Mg3ZnTe4 (P-43m) / r²SCAN / volume of the conventional unit cell 259.2 Å³ / number of formula units Z 1
TaCoC (tantalum cobalt carbide) (Pmma) / PBE / volume of the conventional unit cell 198.2 Å³ / number of atoms in the cell 18 / volume per atom 11.01 Å³
LaRu₄Sb₁₂ (lanthanum ruthenium antimonide) (Im3̄) / r²SCAN / volume of the conventional unit cell 814.0 Å³ / number of formula units Z 2
Ag4CuNCl2 (Immm) / BEEF-vdW / volume of the conventional unit cell 343.1 Å³ / number of atoms in the cell 16
PbTi2ZrO6 (I-42m) / MACE-MPA-0 (machine-learned potential) / volume of the conventional unit cell 238.4 Å³ / number of formula units Z 2
BeCuS₂ (beryllium copper sulfide) (P4̄m2) / PET-OMat-S (machine-learned potential) / volume of the conventional unit cell (4 atoms) 63.85 Å³
CrAs₂ (chromium arsenide) (C2/m) / PET-OMat-S (machine-learned potential) / volume of the conventional unit cell (12 atoms) 185.0 Å³
Be₂SiS₂Br₄ (Ibam) / r²SCAN / volume of the conventional unit cell (Z = 4) 1009 Å³
orthorhombic Ca₂Si / r²SCAN+rVV10 / volume of the conventional unit cell (Z = 4) 327.1 Å³ / volume per atom 27.26 Å³
intermetallic NiRu (R3̄m) / PBEsol / volume of the conventional unit cell (hexagonal axes) 72.21 Å³ / number of atoms in the cell 6
Ta₄MoSe₉S (R3m) / r²SCAN+rVV10 / volume of the conventional unit cell (hexagonal axes, Z = 3) 975.6 Å³
intermetallic Ru₃Ni₂Al₅ (P4/mmm) / optB88-vdW / volume of the conventional unit cell (10 atoms) 130.1 Å³ / volume per atom 13.01 Å³